HSE06 predicts that In4AlBi5 (space group I-4) has a density of states within about 0.4 eV of the Fermi level of 0.057 states/eV per atom.